compound	symmetry	theory	result
ZnCuRhSc	F-43m, no. 216	r²SCAN	interband contribution to ε_2 at 0.5 eV 101; interband contribution to ε_2 at 0.75 eV 57; interband contribution to ε_2 at 1 eV 14; interband contribution to ε_2 at 1.25 eV 14; interband contribution to ε_2 at 1.5 eV 9.2; interband contribution to ε_2 at 2 eV 9.9
CaAu2Al4Si	P4/nmm	r²SCAN	interband contribution to ε_2 at 3 eV 19; interband contribution to ε_2 at 5 eV 6.5